Crystal; Space group; Method; Remark; Result
orthorhombic MoPtNi2; Pmm2; GGA-PBEsol; without LO-TO splitting; highest optical phonon frequency at Γ 263 cm-1
Mg2AuGe; P4/mmm; r2SCAN meta-GGA; -; "Au 5d projected DOS at the Fermi level (states/eV per Au atom) 0.049; Ge 4s projected DOS at the Fermi level (states/eV per Ge atom) 0.064; Ge 4p projected DOS at the Fermi level (states/eV per Ge atom) 0.47"
monoclinic MnAs2; C2/m; r2SCAN meta-GGA; -; cell volume per atom 17.0 Å³ per atom
NiP4; C2/c; HSE06 hybrid DFT; -; theoretical E_gap 0.00 eV